Simulation summary

compound, space group, functional, remark, result
Nb4AlC2As, P-6m2, GGA-PBEsol, -, unit cell volume 113.7 Å³; number of atoms in the cell 8
NbMo2Pt2Ga6, Cm, PET-OMat-S (machine-learned potential), -, unit cell volume (Z = 2) 350.3 Å³
KScRu2O6, I-42m, r²SCAN, -, unit cell volume (20 atoms) 228.2 Å³; volume per atom 11.41 Å³
Mg2Cd2ZnHgO6, Cm, LDA, -, unit cell volume (Z = 2) 328.2 Å³; volume per atom 13.68 Å³
Rb5ClI4, Immm, PET-OMat-S (machine-learned potential), -, unit cell volume 990.6 Å³; number of formula units Z 2; volume per atom 49.53 Å³
Mg2OsH6, Fm-3m, PET-OMAD-S (machine-learned potential), -, unit cell volume 289.6 Å³; number of formula units Z 4
Ta8SiBSb4H2, I422, r²SCAN, -, unit cell volume 534.1 Å³; number of atoms in the cell 32; volume per atom 16.69 Å³
VFeSb, P6_3/mmc, r²SCAN, doubtful, unit cell volume 90.00 Å³; number of formula units Z 2; volume per atom 15.00 Å³
Ga5N4As, Imm2, r²SCAN, -, unit cell volume (20 atoms) 263.1 Å³
Ga5P4Sb, R3m, HISS, -, unit cell volume (hexagonal axes) 645.7 Å³; number of atoms in the cell 30
In7P5As2, I-4m2, GFN1-xTB (tight binding), -, unit cell volume (Z = 2) 755.4 Å³; volume per atom 26.98 Å³
La2SnO, P4/nmm, r²SCAN, -, unit cell volume 213.3 Å³; number of atoms in the cell 8
TiRe3, P4/mmm, r²SCAN, -, unit cell volume 59.32 Å³; number of formula units Z 1
SnC, Cm, HISS, -, unit cell volume (12 atoms) 188.7 Å³
hcp Al, P6_3/mmc, WC, -, unit cell volume 33.04 Å³; number of atoms in the cell 2
Li2RuCl6, R-3, r2SCAN+D3(BJ), -, "unit cell volume (hexagonal axes, 27 atoms) 557.0 Å³"
TiNbTa8Mo2, P-1, PET-OMat-S (machine-learned potential), -, unit cell volume (Z = 1) 212.8 Å³; volume per atom 17.74 Å³
SnGe2Sb2Te6, R3m, r2SCAN+rVV10, -, unit cell volume (hexagonal axes) 1012 Å³; number of formula units Z 3
Sc2Ga3AlN6, P3m1, PET-OMat-S (machine-learned potential), -, unit cell volume (Z = 1) 121.7 Å³
Hf3Cu4SiGe, P-6, r²SCAN, -, unit cell volume (9 atoms) 136.1 Å³; volume per atom 15.13 Å³
CdTiSb2, R3m, GGA-PBEsol, -, unit cell volume (hexagonal axes) 304.7 Å³; number of formula units Z 3
GdC2, C2/c, GGA-PBEsol, -, unit cell volume 168.5 Å³; number of formula units Z 4
CdSc2Zr, P4/mmm, PET-OMat-S (machine-learned potential), -, unit cell volume (Z = 1) 92.10 Å³
CuAu, Pmma, r²SCAN, -, unit cell volume (Z = 2) 58.16 Å³
blue bronze K3Mo10O30, -, r2SCAN+rVV10, -, unit cell volume (Z = 2) 1186 Å³
ScInSi2O7, C2, GGA-PBEsol, -, unit cell volume (22 atoms) 260.1 Å³
In2Al3AsSb4, Cm, GGA-PBEsol, -, unit cell volume (20 atoms) 598.1 Å³; volume per atom 29.90 Å³
AuAgSn3, C2, GGA-PBEsol, -, unit cell volume 460.1 Å³; number of atoms in the cell 20
Ti2MoGa, P4/mmm, r²SCAN, -, unit cell volume (Z = 1) 62.94 Å³; volume per atom 15.74 Å³
BaCd2AgZn, Fmm2, HISS, -, unit cell volume 528.0 Å³; number of atoms in the cell 20
Li2Be2PBi, P4mm, PET-OMAD-S (machine-learned potential), -, unit cell volume 94.60 Å³; number of formula units Z 1
TiMo2Ni9, R3m, EAM (force field), -, unit cell volume (hexagonal axes) 430.9 Å³; number of atoms in the cell 36; volume per atom 11.97 Å³